Computed values

## intermetallic ScZrNi in Cm
DFT-r2SCAN results
states at the Fermi level per eV per atom of its element (Sc 3d): 0.61
states at the Fermi level per eV per atom of its element (Zr 4d): 0.96
states at the Fermi level per eV per atom of its element (Ni 3d): 0.35

## SrNiCuSi in P63mc
PET-OMat-S (machine-learned potential) results
lowest optical phonon at the zone centre (negative if imaginary): 42.85 cm⁻¹

## Cs₃UF₈ (cesium uranium fluoride) in P6₃mc
r2SCAN+U results
other spins edge below the valence band top: 0.29 eV
other spins edge above the conduction band bottom: 0.29 eV

## C₄H₈ClLiO₂ in P2₁2₁2₁
DFT-HSE06 results
calculated band gap: 7.08 eV

## CoTeSe in P2₁3
DFT-r2SCAN results
mean Bader charge (Co): 0.40 e
mean Bader charge (Te): 0.11 e
mean Bader charge (Se): -0.50 e

## RbSbP₂S₆ in P2₁
r2SCAN+rVV10 results
mean Bader basin volume (Rb): 27.2 Å³
mean Bader basin volume (Sb): 22.1 Å³
mean Bader basin volume (P): 11.0 Å³
mean Bader basin volume (S): 30.4 Å³

## MgHf(SO₄)₃ in R3c
DFT-HSE06 results
calculated band gap: 6.73 eV

## YIrAl in Pnma
DFT-r2SCAN results
percent change of axes for 1 percent of volume (a): 0.37
percent change of axes for 1 percent of volume (b): 0.28
percent change of axes for 1 percent of volume (c): 0.34

## Sr₂Pd₃P₃ (strontium palladium phosphide) in Immm, free holes
r2SCAN with spin–orbit coupling results
remark: The undoped crystal's own electrons and holes change the coefficient by 10 μV/K or more up to 10²¹ per cm³ at 300 K, up to 10²¹ at 600 K and up to 10²¹ at 900 K, and the second set's often at heavier doping and lower temperature too. Those values, of which some even have their sign reversed, hang on the overlap, and on giving electrons and holes the same relaxation time. r2SCAN can close a real gap
Seebeck coefficient at 600 K (doping 1e+19 per cm³): 0 μV/K
Seebeck coefficient at 600 K (doping 1e+21 per cm³): 0 μV/K

## intermetallic YPd₂Al₉ in I4₁/amd
DFT-r2SCAN results
states at the Fermi level per eV per atom of its element (Y 4d): 0.74
states at the Fermi level per eV per atom of its element (Pd 4d): 0.16
states at the Fermi level per eV per atom of its element (Al 3p): 0.22

## intermetallic Y₃ZnAl₃Sn₂ in P6̄2m
DFT-r2SCAN results
wavelength (dip in reflectance): 430 nm
reflectance (dip in reflectance): 55 %

## intermetallic Sr₂Ni₅Zn₅ in Pmmm
DFT-r2SCAN results
plasma frequency: 4.27 eV
rms Fermi velocity: 5.02 ×10⁵ m/s
resistivity times mean free path: 14.5 ×10⁻¹⁶ Ω m²
lowest plasma frequency: 3.01 eV
highest plasma frequency: 6.01 eV
resistivity times mean free path along best axis: 8.21 ×10⁻¹⁶ Ω m²

## Tl₃AsTe₃ in P2₁3, (100) slab
r2SCAN+rVV10 results
surface energy: 0.31 J/m²

## WC-type zirconium monotelluride
DFT-r2SCAN results
lowest optical phonon at the zone centre (negative if imaginary): 197.8 cm⁻¹

## K4AsBr in I41/amd
DFT-HSE06 results
calculated band gap: 0.71 eV

## GaAs0.4375Sb0.5625/In0.5625Al0.4375As on InP(110)
HSE06 with spin–orbit coupling results
electron barrier from the first layer into the second: -0.078 eV
hole barrier from the first layer into the second: 0.682 eV
calculated first layer's gap: 0.695 eV
calculated second layer's gap: 1.299 eV

## Li2ErSbS4 in P2/m
r2SCAN shifted to the HSE06 gap results
remark: 4f levels left out
calculated onset above band gap: 0.46 eV
onset of direct absorption at 10 per μm: 3.13 eV
direct absorption at 589 nm: 0.00 per μm
efficiency of an ideal solar cell 0.5 μm thick by direct absorption: 9.7 %

## MnCr3P6Te2O24 in P1
r2SCAN+U results
energy above hull: 95 meV/atom
density: 3.80 g/cm³
formation energy with spin-orbit coupling: -2.158 eV/atom

## sulvanite Cu3VS4 in P-43m, (111) surface, ending in V over 3 S and, on the other side, ending in 3 Cu over S
DFT-r2SCAN results
mean surface energy: 0.68 J/m²
empty surface states below conduction bottom: 1.04 eV
mean tensile surface stress averaged over directions: 0.3 N/m

## Al-La-Ta-Si-O glass (cation ratio Al:La:Ta:Si = 52:29:10:9)
DFT-r2SCAN results
remark: a learned potential made the glass
formation energy: -3.298 eV/atom

## Gd₂SBr₂ in R3̄m
r2SCAN+rVV10 results
barrier to sliding: 1.22 meV/Å²

## amorphous Ni36Fe33Si17B14
DFT-r2SCAN results
remark: a learned potential made the glass; this method failed its lab check
vibrational thermal conductivity at 300 K: 0.85 W/(m K)

## intermetallic Ni₄Zn₃Ga₂ in C2/m
DFT-r2SCAN results
colour CIELAB (L*): 75
colour CIELAB (a*): 3
colour CIELAB (b*): 7
colour CIELAB (C*): 8

## double perovskite Ca₂MgIrO₆
r2SCAN shifted to the HSE06 gap results
calculated onset above band gap: 0.41 eV
onset of direct absorption at 10 per μm: 2.26 eV
direct absorption at 589 nm: 1.9 per μm
efficiency of an ideal solar cell 0.5 μm thick by direct absorption: 18.5 %

## molybdenum dinitride (MoN₂) in P6̄m2, (101̄2) slab, MoN termination above N, from the bulk band edges
DFT-HSE06 results
surface electron affinity: 2.90 eV

## rock-salt ScS in Fm-3m, spin-orbit: if heavy
isotropic Eliashberg theory in r2SCAN results
superconducting temperature by isotropic Eliashberg theory in r2SCAN, with any correction for spin-orbit coupling: 8.5 K

## intermetallic Ti₂MnIr in P4/mmm
DFT-r2SCAN results
states at the Fermi level per eV per atom of its element (Ti 3d): 0.17
states at the Fermi level per eV per atom of its element (Mn 3d): 0.18
states at the Fermi level per eV per atom of its element (Ir 5d): 0.059

## intermetallic Hf₃Pd₃Al₂ in P6₃/mcm
DFT-r2SCAN results
energy of formation: -0.74 eV per atom

## Ca₁₀Al₆Ge₉ (calcium aluminum germanide) in R3̄m
DFT-r2SCAN results
shear modulus: 40 GPa
Young's modulus: 95 GPa

## Mg₂HgZnS₄ (magnesium mercury zinc sulfide) in I4̄2m, element: Zn
r2SCAN, harmonic results
lowest optical phonon at Γ (negative if imaginary) by r2SCAN: 50 cm⁻¹
highest phonon at Γ without the LO shift by r2SCAN: 349 cm⁻¹
lowest phonon among the waves that double the cell (negative if imaginary) by r2SCAN: 36 cm⁻¹
most imaginary phonon (negative, or 0 if there is none) by r2SCAN: 0 cm⁻¹
top of the phonon spectrum by r2SCAN: 399 cm⁻¹
mean phonon frequency by r2SCAN: 214 cm⁻¹

## 1:2 ordered perovskite Ca₃MgNb₂O₉
r2SCAN with spin–orbit coupling results
r2SCAN gap with the coupling: 3.94 eV

## Pt2Ge in P63/mmc
WC results
density of states within about 0.2 eV of the Fermi level: 0.475 states/eV per atom